First-principles data

Rb$_{2}$PtI$_{4}$ in I4/mmm by r2SCAN+rVV10 → average volume per atom 43.9 A^3/atom
LaScNi$_{2}$P$_{2}$ in P$\bar{3}$m1 by r2SCAN → average volume per atom 16.7 A^3/atom
AuGaTe$_{2}$ in Ibam by r2SCAN+rVV10 → average volume per atom 28.6 A^3/atom
La$_{3}$Rh$_{4}$Pb$_{13}$ in Pm$\bar{3}$n by r2SCAN → average volume per atom 25.9 A^3/atom